Calculated properties

Fe8Pd9Pt9 in P4/m / r²SCAN / self-consistent anisotropy field in r2SCAN 11.8 T / self-consistent magnetic hardness κ in r2SCAN 2.42 / self-consistent bound on the energy product in r2SCAN 201 kJ/m³ / magnetisation μ0M in r2SCAN 1.00 T